Calculated properties

| formula | symmetry | system | theory | remark | CBM effective mass [m₀] |
|---|---|---|---|---|---|
| LiFe2I2Br6 | P-1 | - | r²SCAN+U+rVV10 | - | 1.70 |
| Bi(SO4)F | C2/m | - | DFT-r2SCAN | - | 0.67 |
| TiVO3 | R-3 | - | r²SCAN+U | - | 7.20 |
| Li2TlRhF6 | C2/c | - | DFT-r2SCAN | - | 2.70 |
| Rb2TcI4Br2 | C2/m | - | r²SCAN+rVV10 | - | 3.10 |
| promethia | C2/m | - | DFT-r2SCAN | - | 1.30 |
| TeSePtS6 | Cm | - | HLE17 | - | 0.84 |
| Mg2MnNbO6 | P1 | - | r²SCAN+U | - | 9.80 |
| Na2SrMnBr8 | P2/m | - | r²SCAN+U+rVV10 | - | 4.80 |
| SrCoRhO6 | P1 | - | r²SCAN+U | - | 23.00 |
| MgScIrGe | F-43m | - | DFT-PBEsol | doubtful | 0.24 |
| Zn7Se6Te | R3m | - | DFT-HSE06 | - | 0.13 |
| ordered BeS0.5Se0.5 | I-42d | - | DFT-r2SCAN | doubtful | 0.35 |
| BiMoN3 | Ama2 | -1% uniaxial strain along [100] | DFT-r2SCAN | - | 0.45 |
| La3CuO2Se3 | Pnma | - | DFT-r2SCAN | - | 1.30 |
| MgIn2IrO6 | R3 | - | DFT-r2SCAN | - | 6.70 |
| Na3Bi2NpS6 | C2/m | - | DFT-r2SCAN | - | 0.85 |
| nickel(II) niobate | Cmmm | - | DFT-r2SCAN | not the ground state | 0.87 |
| K2Sb2SSe3 | P1 | at 2 GPa | DFT-PBEsol | - | 0.26 |
| Rb2KMnF6 | I4/m | - | r²SCAN+U | - | 12.00 |
| Ga2GeS | I-42d | - | DFT-PBEsol | - | 0.06 |
| C12H12N2O6 | P-1 | - | r²SCAN+rVV10 | - | 4.00 |
| Cs2BaU2Se7 | I4/mmm | - | r²SCAN+rVV10 | - | 5.50 |
| RbAgSiF6 | P312 | - | DFT-PBEsol | - | 0.67 |